Calculated properties

We ran PET-OMAD-S (machine-learned potential) on V7Ag (space group I4/mmm) and found that its volume of the conventional unit cell (16 atoms) is 214.1 Å³. When K3NaMg2Si2O8 (space group Pca21) is calculated with r²SCAN+rVV10, the unit cell volume is 878.1 Å³ and the number of formula units Z is 4. We ran HSE06 on CoMn7 (space group Fm-3m) (remark: not the ground state; doubtful) and found that its unit cell volume is 326.0 Å³ and its number of atoms in the cell is 32. When CrSi2 (chromium disilicide) (space group P6422) is calculated with PW91, the unit cell volume (Z = 3) is 108.2 Å³. When ZnHfF6 (space group R-3) is calculated with r2SCAN, the unit cell volume (hexagonal axes, 24 atoms) is 347.8 Å³. When NaNiInF6 (space group P312) is calculated with r²SCAN+U, the conventional cell volume is 120.9 Å³, the number of formula units Z is 1 and the volume per atom is 13.43 Å³. We ran r²SCAN+rVV10 on rhombohedral K2Sn2O3 (space group R-3m) and found that its conventional cell volume (hexagonal axes, Z = 3) is 435.5 Å³. We ran PBE on MnRuGe2Si2 (space group Cmce) and found that its volume of the unit cell (Z = 8) is 710.9 Å³. When CaMgAgGa (space group F-43m) is calculated with r2SCAN, the unit cell volume (16 atoms) is 338.7 Å³. When SiO2 (space group P1) is calculated with PET-MAD-S 1.6 (machine-learned potential), the unit cell volume (12 atoms) is 204.5 Å³. We ran GFN1-xTB (tight binding) on Al2PAs (space group P-4m2) and found that its volume of the unit cell is 85.79 Å³ and its number of formula units Z is 1. We ran r²SCAN-L on Y2GeMoO8 (space group I-4) and found that its cell volume V (24 atoms) is 287.1 Å³. When K2Li4BiAs (space group Pmm2) is calculated with rVV10, the cell volume (Z = 1) is 210.5 Å³. When NbPtSi (space group Pnma) is calculated with r2SCAN, the unit cell volume is 182.3 Å³ and the number of atoms in the cell is 12. We ran PBEsol+D3 on Cd3H4O5 (space group P-3m1) and found that its unit-cell volume (12 atoms) is 119.3 Å³. When MoP2 (molybdenum diphosphide) (space group Cmc21) is calculated with PBEsol, the unit-cell volume is 172.4 Å³ and the number of atoms in the cell is 12.